With r2SCAN, we obtain for ScGa2 in Imma a frequency of the highest phonon mode of 258 cm^-1, a centroid of the phonon DOS of 163 cm^-1, a T_D derived from the average phonon frequency of 314 K, a widest phononic band gap of 0 cm^-1, a zero-point energy of 30.4 meV atom⁻¹ and a c_V(298 K) of 0.383 J/g·K.
With r²SCAN+rVV10, we obtain for monoclinic AgGaSTe in Cc a frequency of the highest phonon mode of 363 cm^-1, a highest LO phonon frequency at Γ of 363 cm^-1, a centroid of the phonon DOS of 154 cm^-1, a T_D derived from the average phonon frequency of 295 K, a widest phononic band gap of 51 cm^-1 and a zero-point energy of 28.6 meV atom⁻¹.